DFT results

compound & space group & system & theory & result \\
\hline
GdP5 & P21/m, no. 11 & calculated at 300 K & r2SCAN meta-GGA & lattice thermal conductivity 6.9 W/(m K); isotopically pure lattice thermal conductivity 7.0 W/(m K); lattice thermal conductivity in 100 nm grains 3.8 W/(m K); lattice thermal diffusivity 4.1 mm²/s; isochoric heat capacity 1.70 MJ/(m³ K); heat capacity weighted anharmonic linewidth percent of frequency 0.94 \\
AgInSnTe4 & I-4, no. 82 & calculated at 600 K & r²SCAN+rVV10 & lattice thermal conductivity (a) 0.94 W/(m K); lattice thermal conductivity (b) 0.94 W/(m K); lattice thermal conductivity (c) 0.88 W/(m K) \\
Ba2ZrSe2S2 & I4/mmm, no. 139 & calculated at 300 K & r²SCAN+rVV10 & lattice thermal conductivity 2.3 W/(m K); isotopically pure lattice thermal conductivity 2.3 W/(m K); lattice thermal conductivity in 100 nm grains 1.9 W/(m K); lattice thermal diffusivity 1.7 mm²/s; isochoric heat capacity 1.36 MJ/(m³ K); heat capacity weighted anharmonic linewidth percent of frequency 4.2 \\
MgP & P42/mnm, no. 136 & calculated at 600 K & r2SCAN meta-GGA & lattice thermal conductivity 6.0 W/(m K); isotopically pure lattice thermal conductivity 6.1 W/(m K); lattice thermal conductivity in 100 nm grains 4.1 W/(m K); lattice thermal diffusivity 3.4 mm²/s; isochoric heat capacity 1.77 MJ/(m³ K); heat capacity weighted anharmonic linewidth percent of frequency 2.2 \\